Simulation summary

r²SCAN with HSE06's shift gives a-Ge21S79 (remark: a learned potential made the glass) a refractive index at 1550 nm of 2.057.